Simulation summary

With MACE-MPA-0 (machine-learned potential), we obtain for Sc<sub>2</sub>ZrO in P6<sub>3</sub>/mmc a cell volume V (8 atoms) of 139.9 Å³.

With WC, we obtain for Cu<sub>2</sub>InAlO<sub>4</sub> in P2/m a cell volume V (8 atoms) of 93.67 Å³.

With r2SCAN meta-GGA, we obtain for SrSeO3 in Pnma a cell volume V (Z = 4) of 306.3 Å³ and a volume per atom of 15.31 Å³.

With r2SCAN meta-GGA, we obtain for filled skutterudite ThOs<sub>4</sub>As<sub>12</sub> a cell volume V of 627.3 Å³ and a number of formula units Z of 2.

With r2SCAN meta-GGA, we obtain for Gd2S3-type Y2O3 in Pnma a cell volume V of 256.2 Å³, a number of atoms in the cell of 20 and a volume per atom of 12.81 Å³.

Calculations on VZn2Al in C2/m with PET-OMat-S (machine-learned potential) yield a cell volume V (8 atoms) of 113.2 Å³.

With r²SCAN+U, we obtain for Mg2CrF6 in P2/m a cell volume V (Z = 1) of 117.5 Å³ and a volume per atom of 13.05 Å³.

With MACE-MPA-0 (machine-learned potential), we obtain for Fe<sub>4</sub>NiPd<sub>3</sub>B<sub>8</sub> in Cm a cell volume V (32 atoms) of 285.7 Å³.

With GFN1-xTB (tight binding), we obtain for GaAl3PSbAs2 in Pm a cell volume V of 182.9 Å³, a number of formula units Z of 1 and a volume per atom of 22.86 Å³.

With BEEF-vdW, we obtain for Mn<sub>2</sub>Co<sub>3</sub>CuNi<sub>2</sub> in Fmmm (remark: doubtful) a cell volume V of 375.1 Å³, a number of atoms in the cell of 32 and a volume per atom of 11.72 Å³.

Calculations on corderoite (Hg<sub>3</sub>S<sub>2</sub>Cl<sub>2</sub>) with HSE06 hybrid DFT yield a cell volume V (28 atoms) of 759.2 Å³ and a volume per atom of 27.11 Å³.

With MACE-MPA-0+D3(BJ) (machine-learned potential), we obtain for cassiterite (SnO<sub>2</sub>) a cell volume V (Z = 2) of 73.98 Å³ and a volume per atom of 12.33 Å³.